Formula  Symmetry  System  Method  Result
rhombohedral ordered Ge0.1Sn0.9  No. 160  +1.5% isotropic strain within the (0001) plane  PBEsol  lowest optical phonon at the zone centre (negative if imaginary) 25.32 cm⁻¹
rhombohedral Ge2Sb2Se5  No. 160  -  r²SCAN+rVV10  lowest optical phonon at the zone centre (negative if imaginary) 28.28 cm⁻¹
tetragonal PdCo8  No. 139  -  PBEsol  lowest optical phonon at the zone centre (negative if imaginary) 140.5 cm⁻¹
orthorhombic SrYAgSe3  No. 63  -  PBEsol  lowest optical phonon at the zone centre (negative if imaginary) 40.11 cm⁻¹; mean electronic relative permittivity 7.824; long-wavelength refractive index (mean over directions) 2.797
tetragonal HfW3N2  No. 99  -  HSE06  lowest optical phonon at the zone centre (negative if imaginary) 113.2 cm⁻¹
orthorhombic BaIn2  No. 74  +1.5% isotropic strain within the (001) plane  MACE-MPA-0 (machine-learned potential)  lowest optical phonon at the zone centre (negative if imaginary) 50.24 cm⁻¹
rhombohedral HgCd3S3Se  No. 160  at the lattice parameters of HgZn3S3Se  PBEsol  lowest optical phonon at the zone centre (negative if imaginary) -33.03 cm⁻¹
orthorhombic chromium tetraboride (CrB4)  No. 71  -1.6% uniaxial deformation along [100]  PBEsol  lowest optical phonon at the zone centre (negative if imaginary) 407.4 cm⁻¹
MgPtCuGa  F-43m  -  rVV10+SOC  lowest optical phonon at the zone centre (negative if imaginary) 88.68 cm⁻¹
tetragonal TiRhCu2  No. 129  -  MACE-MPA-0 (machine-learned potential)  lowest optical phonon at the zone centre (negative if imaginary) 77.41 cm⁻¹
hexagonal RbIn2TlSe4  No. 187  +2% isotropic strain within the (10-10) plane  r2SCAN  lowest optical phonon at the zone centre (negative if imaginary) 29.49 cm⁻¹; mean electronic relative permittivity 7.571; long-wavelength refractive index (mean over directions) 2.752
Ga2AsSb  P3m1  at 4 GPa  PBEsol  lowest optical phonon at the zone centre (negative if imaginary) 30.86 cm⁻¹